[r²SCAN+D3(BJ)] CsH₂As [Amm2]: volume of the unit cell (Z = 2) = 184.9 Å³
[DFT (PBEsol)] Ir₂MgSi [Fm-3m]: unit cell volume = 213.2 Å³, number of formula units Z = 4
[r2SCAN meta-GGA] In₄Sr₃ [Immm]: unit cell volume (14 atoms) = 468.6 Å³
[r2SCAN meta-GGA] Ti₂NiS₄ [C2/m]: cell volume (14 atoms) = 227.9 Å³
[PET-OMAD-S (machine-learned potential)] Pt₈Ta [I4/mmm]: volume of the conventional unit cell = 272.6 Å³, number of formula units Z = 2
[DFT (PBEsol)] Ca3SiBr3 [Pm-3m]: cell volume V (Z = 1) = 203.6 Å³, volume per atom = 29.08 Å³
[r2SCAN meta-GGA] PaTl₃F₈ [Pm-3m]: unit-cell volume = 231.7 Å³, number of formula units Z = 1, volume per atom = 19.31 Å³
[DFT (PBEsol)] Zn3HgSe4 [P-43m]: conventional cell volume = 191.3 Å³, number of formula units Z = 1
[DFT (PBEsol)] Al₆Ir₃Co₃Ta₄ [C2]: volume of the conventional unit cell = 456.4 Å³, number of atoms in the cell = 32, volume per atom = 14.26 Å³
[r2SCAN meta-GGA] Bi4O3S3 [P2/m]: cell volume V (Z = 1) = 208.0 Å³
[Stillinger-Weber (force field)] ZnCd₂Se₃ [I-4m2]: volume of the conventional unit cell = 311.2 Å³, number of atoms in the cell = 12
[DFT (PBEsol)] CdAg [Fd-3m]: unit cell volume = 291.6 Å³, number of atoms in the cell = 16
[MACE-MPA-0 (machine-learned potential)] WIn₃Te₂ [I4/mmm]: unit-cell volume (Z = 2) = 351.3 Å³
[HSE06 hybrid DFT] Al₃Ru₂Cd [P4/mmm]: unit cell volume = 89.92 Å³, number of atoms in the cell = 6, volume per atom = 14.99 Å³
[r²SCAN+rVV10] alpha-strontium: unit cell volume = 224.8 Å³, number of atoms in the cell = 4, volume per atom = 56.20 Å³
[r2SCAN meta-GGA] Fe₅ZrGe [P4/nmm]: unit cell volume (Z = 8) = 778.4 Å³
[r²SCAN+D4] rock salt potassium chloride [Fm-3m]: cell volume V (8 atoms) = 246.4 Å³
[DFT (PBE)] hexagonal tantalum disilicide: volume of the conventional unit cell = 132.4 Å³, number of atoms in the cell = 9
[r2SCAN meta-GGA] TaO(AsO4) [Cmc21]: volume of the unit cell (Z = 4) = 436.8 Å³
[PET-OMat-S (machine-learned potential)] Ga4Al4N7As [Pm]: volume of the unit cell = 198.6 Å³, number of formula units Z = 1
[r2SCAN meta-GGA] YGaTeO6 [P-31c]: unit-cell volume = 220.3 Å³, number of formula units Z = 2
[CHGNet 0.3.0 (machine-learned potential)] arsenopyrite iron arsenic sulfide: volume of the conventional unit cell = 174.4 Å³, number of formula units Z = 4, volume per atom = 14.53 Å³
[DFT-LDA] Al4CS2O2 [Cmc21]: volume of the conventional unit cell = 576.4 Å³, number of formula units Z = 4, volume per atom = 16.01 Å³
[DFT (PBEsol)] MoLaN₃ [Pmc2₁] (remark: doubtful: it relaxed to a cell whose proportions differ from the given one's by over 8%): unit-cell volume (Z = 2) = 127.8 Å³